First-principles data

Crystal; Space group; Theory; Remark; Enthalpy of mixing ΔH_mix from the Pm end members NbSnS3Se and NbSnTe3Se [meV per atom]
NbSnTe2SSe; Pm; HSE03; doubtful: it includes the strain energy of another functional's geometry; 4.648